Simulation summary

| Crystal | Symmetry | Case | experiment | Functional | Remark | Result |
|---|---|---|---|---|---|---|
| BaCaIr2N2 | P-4m2 | - | - | r2SCAN meta-GGA | - | electron-phonon resistivity at 300 K 4.9 μΩ cm |
| lead niobate | R3 | - | PbNb2O6 (changbaiite (trigonal), R3m): refractive index 2.476 (at 589 nm, in the basal plane), refractive index 2.485 (at 589 nm, along c) | r2SCAN shifted to the HSE06 gap | - | n(E ⊥ c) at 589 nm 2.33; index of refraction along c at a wavelength of 589 nm 2.40 |
| Hf2TiFe3 | P4/mmm | - | - | r2SCAN meta-GGA | - | DOS at EF 0.31 per eV per atom |
| wolframite-type magnesium tungsten oxide | - | holes | - | r2SCAN+SOC | - | largest ratio of power factor to scattering time at 300 K 24 ×10¹⁰ W/(m K² s); largest ratio of power factor to scattering time at 600 K 36 ×10¹⁰ W/(m K² s); largest ratio of power factor to scattering time at 900 K 37 ×10¹⁰ W/(m K² s) |
| MnAl | Pmma | - | - | r2SCAN meta-GGA | - | plasma frequency 2.85 eV; root mean square (RMS) electron velocity on the Fermi surface 3.11 ×10⁵ m/s; ρλ 20.9 ×10⁻¹⁶ Ω m²; ωp,min 2.69 eV; highest plasma frequency ωp in any direction 2.95 eV; resistivity–mean free path product along the best axis 19.5 ×10⁻¹⁶ Ω m² |
| Sc2In4O9 | P-3c1 | at 300 kelvin | - | r2SCAN meta-GGA | - | median mean free path Λ of thermal energy carriers 120 nm; median vg of heat-carrying phonons 3.2 km s⁻¹; median phonon lifetime (heat-carrying modes) 32 ps |
| CrTi2ZrN4 | P4/mmm | Hf replacing Zr (Hf(Zr)), 1 in every 4 substituted | - | DFT (PBEsol) | - | N(E) within ~0.4 eV of EF 0.425 states/eV per atom; spin polarisation near the Fermi level 3.81 %; total spin magnetic moment of the cell 9.346 μB; largest local spin magnetic moment μ_spin 2.244 μB |
| Fe0.75Ti0.25B | Pnma | random alloy | - | r2SCAN meta-GGA | - | heat of mixing 34.0 meV/atom; alloy interaction parameter 0.363 eV per shared site; theoretical density 6.14 g/cm^3; volume in excess of the Vegard's law prediction 0.4 % |
| Li2AgSn | F-43m | - | - | r2SCAN meta-GGA | metallic, and in good metals electrons carry most of the heat | κe (Wiedemann–Franz, 300 K) 81 W m-1 K-1; Pugh ratio (K/G) 2.02; longitudinal acoustic velocity 3.89 km s⁻¹; transverse sound velocity 2.12 km s⁻¹; mean acoustic wave velocity 2.37 km s⁻¹; characteristic Debye temperature Θ 272 K; lower limit of lattice thermal conductivity 0.67 W m-1 K-1 |
| hexagonal CdS (11-20) covered by AlF3 (01-12) | - | - | - | r2SCAN+rVV10 with HSE06 band edges | - | barrier height for holes going from AlF3 to CdS -4.91 eV; barrier height for electrons going from CdS to AlF3 3.64 eV |
| IrTe2 | P-3m1 | - | density 10.3 g/cm³ (X-ray density) | r2SCAN+D4 | - | theoretical density 10.14 g/cm^3; decomposition energy (negative if stable) 38 meV/atom; N(EF) 0.57 per eV per atom |
| K3PdH3 | P42/mnm | - | - | r2SCAN meta-GGA | has imaginary modes; without LO-TO splitting | top zone-centre optical mode 1789 cm⁻¹ |